Computed values

Compound  Space group  Functional  Remark  Result
TiRu4Zn2Ge  P4/mmm  rSCAN  -  volume of the conventional unit cell 109.0 Å³; number of atoms in the cell 8
zinc-blende gallium mononitride  -  r2SCAN  -  volume of the conventional unit cell 91.54 Å³; number of formula units Z 4
Mg4Sn3  Immm  PBEsol  -  volume of the conventional unit cell 322.9 Å³; number of formula units Z 2
B8P3As4Sb  Pm  PBEsol  -  volume of the conventional unit cell (Z = 1) 212.3 Å³
BaPbZrSnO6  Pmmm  MACE-MPA-0 (machine-learned potential)  -  volume of the conventional unit cell 147.5 Å³; number of atoms in the cell 10; volume per atom 14.75 Å³
barium silicofluoride  R-3m  PET-OMAD-S (machine-learned potential)  -  volume of the conventional unit cell (hexagonal axes, Z = 3) 312.8 Å³; volume per atom 13.03 Å³
TiRhPtCu  P-1  HISS+SOC  -  volume of the conventional unit cell (Z = 1) 54.43 Å³
Mg3Te2S  Cc  PBEsol  -  volume of the conventional unit cell 702.0 Å³; number of atoms in the cell 24; volume per atom 29.25 Å³
AgZn5  F-43m  HSE06  -  volume of the conventional unit cell (24 atoms) 371.5 Å³; volume per atom 15.48 Å³
Lu8CNO6  Fm-3m  r2SCAN  -  volume of the conventional unit cell 833.5 Å³; number of formula units Z 4
Pb4SrTe5  R-3m  PBEsol  -  volume of the conventional unit cell (hexagonal axes, 30 atoms) 1023 Å³
Hf4Ta4MnFe7  P-43m  PBEsol  -  volume of the conventional unit cell 228.9 Å³; number of atoms in the cell 16
Sr2K2NiO2Te2  I4/mmm  r2SCAN+rVV10  not the ground state  volume of the conventional unit cell (18 atoms) 417.3 Å³
Ru3Ir2Ni  P3m1  r2SCAN  -  volume of the conventional unit cell (6 atoms) 80.03 Å³
HgZn3STe3  Amm2  vdW-DF2  -  volume of the conventional unit cell 504.3 Å³; number of formula units Z 2; volume per atom 31.52 Å³
BaNiF4  Cmc21  r2SCAN+U  -  volume of the conventional unit cell 350.2 Å³; number of formula units Z 4; volume per atom 14.59 Å³
germanium ditelluride  P-3m1  rVV10  -  volume of the conventional unit cell 88.19 Å³; number of atoms in the cell 3
Ga7As6Sb  I-4m2  GFN1-xTB (tight binding)  -  volume of the conventional unit cell (Z = 2) 693.8 Å³
C7H9N  Fdd2  PET-OMAD-S+D3(BJ) (machine-learned potential)  -  volume of the conventional unit cell (136 atoms) 1181 Å³
zinc-blende gallium(III) antimonide  -  PBE+D3(BJ)  -  volume of the conventional unit cell 230.3 Å³; number of atoms in the cell 8
AuPd  P-6m2  EAM (force field)  -  volume of the conventional unit cell 31.80 Å³; number of atoms in the cell 2
LaCu5  Cmcm  r2SCAN  -  volume of the conventional unit cell 379.9 Å³; number of atoms in the cell 24
PtHfTeSe6  P3m1  r2SCAN+rVV10  -  volume of the conventional unit cell (9 atoms) 221.4 Å³
W3Ge2Si4  Fmm2  PBE  -  volume of the conventional unit cell 513.9 Å³; number of atoms in the cell 36; volume per atom 14.27 Å³
Al5PAs3Sb  Imm2  HSE12s+SOC  -  volume of the conventional unit cell 470.5 Å³; number of formula units Z 2
hexagonal rhenium diboride  P6_3/mmc  PET-OMat-S (machine-learned potential)  -  volume of the conventional unit cell 55.00 Å³; number of formula units Z 2
D011 nickel trialuminide  -  r2SCAN  -  volume of the conventional unit cell (16 atoms) 229.1 Å³
Y2ScGaN4  R-3m  PET-OMat-S (machine-learned potential)  -  volume of the conventional unit cell (hexagonal axes) 304.0 Å³; number of formula units Z 3; volume per atom 12.67 Å³
Sc3GaAl2N6  P-3m1  r2SCAN  -  volume of the conventional unit cell 120.6 Å³; number of formula units Z 1
KO3Br  P2_1/m  SevenNet-0 (machine-learned potential)  -  volume of the conventional unit cell 200.9 Å³; number of atoms in the cell 10; volume per atom 20.09 Å³
SnGeHfSiO8  Imm2  SevenNet-l3i5 (machine-learned potential)  -  volume of the conventional unit cell 257.3 Å³; number of formula units Z 2
nickel monotelluride  R-3m  r2SCAN+rVV10  -  volume of the conventional unit cell (hexagonal axes, Z = 6) 251.9 Å³; volume per atom 20.99 Å³